Calculated properties

Task: estimate the r2SCAN+rVV10 result for P6/mmm CoSn(101̄0)/P3̄m1 Ge₂As₂Te₅(0001).
Answer: shortest distance across 2.41 Å and interface dipole -0.00872 eV

Q: What does r2SCAN+rVV10 give for Pmna PdP₂O₆(010)/I4/mmm Ba₃In₂O₆(001)?
A: The shortest distance across is 2.71 Å.

Q: What does r2SCAN+rVV10 give for P4/nmm indium bismuthide (102)/P4₂/mnm magnesium bismuthate (101), fit 2?
A: The shortest distance across is 2.02 Å and the interface dipole is -1.92 eV.

Q: What does r2SCAN+rVV10 give for I4/mmm TiH2(112) on R3c LiNbO3(11-20)?
A: The shortest distance across is 1.85 Å and the interface dipole is -1.34 eV.

Task: estimate the r2SCAN+rVV10 result for P63/mmc ZrNi3(0001) on P63/mmc WSe2(0001).
Answer: shortest distance across 2.44 Å and interface dipole 0.342 eV

Q: What does r2SCAN+rVV10 give for P4/mmm titanium aluminide (001)/P2₁/c lanthanum oxyorthosilicate (010)?
A: The shortest distance across is 1.93 Å and the interface dipole is 2.88 eV.

Task: estimate the r2SCAN+rVV10 result for Fm3̄m silver(110)/I4̄2d zinc silicon arsenide (101).
Answer: shortest distance across 2.54 Å and interface dipole -0.57 eV

Task: estimate the r2SCAN+rVV10 result for Fd3̄m silicon(110)/P3₁21 germanium dioxide (101̄0).
Answer: shortest distance across 1.62 Å

Q: What does r2SCAN+rVV10 give for C2/c Pd5B2(100) on Pm-3m SrTiO3(110)?
A: The shortest distance across is 1.35 Å and the interface dipole is 0.90 eV.

Q: What does r2SCAN+rVV10 give for R3̄m PdCoO₂(011̄5)/R3̄m gallium germanium telluride (0001)?
A: The shortest distance across is 2.53 Å and the interface dipole is -0.12 eV.

Task: estimate the r2SCAN+rVV10 result for P3̄m1 silicon ditelluride (0001)/P6₃/mmc silver aluminate (112̄0).
Answer: shortest distance across 2.93 Å and interface dipole -0.189 eV

Task: estimate the r2SCAN+rVV10 result for P6̄m2 tungsten carbide (101̄0)/Cc Cu₂SiS₃(010).
Answer: shortest distance across 1.80 Å and interface dipole 0.533 eV

Task: estimate the r2SCAN+rVV10 result for Fm3̄m yttrium monoselenide (100)/C2/c yttrium orthosilicate (101̄).
Answer: shortest distance across 2.21 Å and interface dipole -0.272 eV

Task: estimate the r2SCAN+rVV10 result for Fm3̄m hafnium oxide (111)/Pn3̄m SiC₂N₄(111).
Answer: shortest distance across 1.63 Å

Task: estimate the r2SCAN+rVV10 result for I4/mcm ditantalum silicide (101)/P4/nmm Ba₂OTe(001).
Answer: shortest distance across 2.94 Å and interface dipole 1.56 eV

Task: estimate the r2SCAN+rVV10 result for Pm3̄m AuZn(110)/C2/c Bi₂Se₃O₁₀(100).
Answer: shortest distance across 1.88 Å and interface dipole -0.585 eV

Q: What does r2SCAN+rVV10 give for Fm3̄m vanadium nitride (100)/P4₂/n silver orthosilicate (111)?
A: The shortest distance across is 1.81 Å and the interface dipole is -1.64 eV.

Task: estimate the r2SCAN+rVV10 result for I4/mmm SrGa₄(101)/P6₃/mmc tungsten disulfide (0001).
Answer: shortest distance across 3.00 Å and interface dipole -1.89 eV

Task: estimate the r2SCAN+rVV10 result for P6₃/mcm Mn₅Ge₃(0001)/R3̄m Sb₂Te₂Se(0001).
Answer: shortest distance across 2.80 Å and interface dipole -0.40 eV

Task: estimate the r2SCAN+rVV10 result for Im-3m Li(110) on F-43m ZnTe(110).
Answer: shortest distance across 2.57 Å and interface dipole -0.938 eV

Task: estimate the r2SCAN+rVV10 result for Pmmn ruthenium diboride (100)/C2/m CuNbO₃(021).
Answer: shortest distance across 1.43 Å and interface dipole 0.09 eV

Q: What does r2SCAN+rVV10 give for Pnma dicobalt silicide (100)/Pnma strontium zinc oxide (100)?
A: The shortest distance across is 1.71 Å and the interface dipole is 1.85 eV.

Task: estimate the r2SCAN+rVV10 result for R3̄m PdCoO₂(011̄5)/I4/mmm tin(IV) fluoride (001).
Answer: shortest distance across 1.84 Å and interface dipole -2.81 eV

Task: estimate the r2SCAN+rVV10 result for P4/mmm MnIr(110) on P-3m1 La2O3(01-11).
Answer: shortest distance across 1.89 Å and interface dipole 1.78 eV